First-principles data

CuErBaS3 [Cmcm]
functional: r2SCAN meta-GGA
unit cell volume: 546.2 Å³
number of formula units Z: 4